Calculated properties

Cd2OSe (Pnma); r2SCAN; vibrational entropy S_vib at T = 50 K: 28.8 J/(mol K); vibrational entropy S_vib at T = 100 K: 64.8 J/(mol K); vibrational entropy S_vib at T = 200 K: 116.8 J/(mol K); vibrational entropy S_vib at T = 298 K: 152.0 J/(mol K); vibrational entropy S_vib at T = 600 K: 218.4 J/(mol K); vibrational entropy S_vib at T = 1000 K: 268.4 J/(mol K)
CoPS (Pbca); r2SCAN; vibrational entropy S_vib at T = 50 K: 0.9 J/(mol K); vibrational entropy S_vib at T = 100 K: 7.5 J/(mol K); vibrational entropy S_vib at T = 200 K: 30.9 J/(mol K); vibrational entropy S_vib at T = 298 K: 52.8 J/(mol K); vibrational entropy S_vib at T = 600 K: 99.6 J/(mol K); vibrational entropy S_vib at T = 1000 K: 136.5 J/(mol K)
Y2MoO6 (C2/c); r2SCAN; vibrational entropy S_vib at T = 50 K: 9.9 J/(mol K); vibrational entropy S_vib at T = 100 K: 41.4 J/(mol K); vibrational entropy S_vib at T = 200 K: 114.3 J/(mol K); vibrational entropy S_vib at T = 298 K: 175.5 J/(mol K); vibrational entropy S_vib at T = 600 K: 309.6 J/(mol K); vibrational entropy S_vib at T = 1000 K: 418.5 J/(mol K)
B₂NbNi (Pnma); r2SCAN; vibrational entropy S_vib at T = 50 K: 1.6 J/(mol K); vibrational entropy S_vib at T = 100 K: 11.6 J/(mol K); vibrational entropy S_vib at T = 200 K: 38.8 J/(mol K); vibrational entropy S_vib at T = 298 K: 64.0 J/(mol K); vibrational entropy S_vib at T = 600 K: 122.0 J/(mol K); vibrational entropy S_vib at T = 1000 K: 170.0 J/(mol K)
B₃Ca₄LuO₁₀ (Cm); r2SCAN; vibrational entropy S_vib at T = 50 K: 22 J/(mol K); vibrational entropy S_vib at T = 100 K: 79 J/(mol K); vibrational entropy S_vib at T = 200 K: 211 J/(mol K); vibrational entropy S_vib at T = 298 K: 322 J/(mol K); vibrational entropy S_vib at T = 600 K: 569 J/(mol K); vibrational entropy S_vib at T = 1000 K: 778 J/(mol K)
Ca₆MnO₈ (Fm-3m); r2SCAN+U; vibrational entropy S_vib at T = 50 K: 8 J/(mol K); vibrational entropy S_vib at T = 100 K: 46 J/(mol K); vibrational entropy S_vib at T = 200 K: 165 J/(mol K); vibrational entropy S_vib at T = 298 K: 274 J/(mol K); vibrational entropy S_vib at T = 600 K: 507 J/(mol K); vibrational entropy S_vib at T = 1000 K: 692 J/(mol K)
β-BBO (B₂BaO₄); r2SCAN; vibrational entropy S_vib at T = 50 K: 16.1 J/(mol K); vibrational entropy S_vib at T = 100 K: 45.5 J/(mol K); vibrational entropy S_vib at T = 200 K: 93.8 J/(mol K); vibrational entropy S_vib at T = 298 K: 132.3 J/(mol K); vibrational entropy S_vib at T = 600 K: 219.8 J/(mol K); vibrational entropy S_vib at T = 1000 K: 298.2 J/(mol K)
B₂O₅Th (C2/c); r2SCAN; vibrational entropy S_vib at T = 50 K: 12.8 J/(mol K); vibrational entropy S_vib at T = 100 K: 43.2 J/(mol K); vibrational entropy S_vib at T = 200 K: 99.2 J/(mol K); vibrational entropy S_vib at T = 298 K: 144.8 J/(mol K); vibrational entropy S_vib at T = 600 K: 247.2 J/(mol K); vibrational entropy S_vib at T = 1000 K: 336.8 J/(mol K)
X1-Lu₂O₅Si; r2SCAN; vibrational entropy S_vib at T = 50 K: 11.2 J/(mol K); vibrational entropy S_vib at T = 100 K: 40.0 J/(mol K); vibrational entropy S_vib at T = 200 K: 100.0 J/(mol K); vibrational entropy S_vib at T = 298 K: 151.2 J/(mol K); vibrational entropy S_vib at T = 600 K: 265.6 J/(mol K); vibrational entropy S_vib at T = 1000 K: 361.6 J/(mol K)
Co3Cr4(PO4)6 (P-1); r2SCAN+U; vibrational entropy S_vib at T = 50 K: 18 J/(mol K); vibrational entropy S_vib at T = 100 K: 104 J/(mol K); vibrational entropy S_vib at T = 200 K: 329 J/(mol K); vibrational entropy S_vib at T = 298 K: 536 J/(mol K); vibrational entropy S_vib at T = 600 K: 1029 J/(mol K); vibrational entropy S_vib at T = 1000 K: 1458 J/(mol K)
CaMg2As2 (P-3m1); r2SCAN; vibrational entropy S_vib at T = 50 K: 11.0 J/(mol K); vibrational entropy S_vib at T = 100 K: 44.5 J/(mol K); vibrational entropy S_vib at T = 200 K: 107.0 J/(mol K); vibrational entropy S_vib at T = 298 K: 151.5 J/(mol K); vibrational entropy S_vib at T = 600 K: 235.0 J/(mol K); vibrational entropy S_vib at T = 1000 K: 298.0 J/(mol K)
body-centered orthorhombic BeH₂; r2SCAN; vibrational entropy S_vib at T = 50 K: 0.3 J/(mol K); vibrational entropy S_vib at T = 100 K: 3.0 J/(mol K); vibrational entropy S_vib at T = 200 K: 11.7 J/(mol K); vibrational entropy S_vib at T = 298 K: 21.0 J/(mol K); vibrational entropy S_vib at T = 600 K: 47.7 J/(mol K); vibrational entropy S_vib at T = 1000 K: 75.9 J/(mol K); vs experiment: BeH2 (phase not stated): standard entropy = 17.6 J/(mol K) (298 K)
Sc3GaN (Pm-3m); r2SCAN; vibrational entropy S_vib at T = 50 K: 6.5 J/(mol K); vibrational entropy S_vib at T = 100 K: 31.5 J/(mol K); vibrational entropy S_vib at T = 200 K: 83.5 J/(mol K); vibrational entropy S_vib at T = 298 K: 123.5 J/(mol K); vibrational entropy S_vib at T = 600 K: 203.5 J/(mol K); vibrational entropy S_vib at T = 1000 K: 265.5 J/(mol K)
H₃O₉P₃Sc₂ (P6₃/m); r2SCAN; vibrational entropy S_vib at T = 50 K: 24 J/(mol K); vibrational entropy S_vib at T = 100 K: 76 J/(mol K); vibrational entropy S_vib at T = 200 K: 178 J/(mol K); vibrational entropy S_vib at T = 298 K: 265 J/(mol K); vibrational entropy S_vib at T = 600 K: 471 J/(mol K); vibrational entropy S_vib at T = 1000 K: 656 J/(mol K)
NaNd2IrO6 (P21/c); r2SCAN; vibrational entropy S_vib at T = 50 K: 18 J/(mol K); vibrational entropy S_vib at T = 100 K: 61 J/(mol K); vibrational entropy S_vib at T = 200 K: 148 J/(mol K); vibrational entropy S_vib at T = 298 K: 221 J/(mol K); vibrational entropy S_vib at T = 600 K: 374 J/(mol K); vibrational entropy S_vib at T = 1000 K: 497 J/(mol K)
CoO₁₄S₂Sm₂Te₂ (P-1); r2SCAN+U; vibrational entropy S_vib at T = 50 K: 40 J/(mol K); vibrational entropy S_vib at T = 100 K: 128 J/(mol K); vibrational entropy S_vib at T = 200 K: 296 J/(mol K); vibrational entropy S_vib at T = 298 K: 430 J/(mol K); vibrational entropy S_vib at T = 600 K: 724 J/(mol K); vibrational entropy S_vib at T = 1000 K: 972 J/(mol K)